We ran r2SCAN on the 197Au Mössbauer spectrum of AuCa$_{2}$Pt [Fm$\bar{3}$m] and found that its quadrupole splitting (Au) is 0.00 mm/s.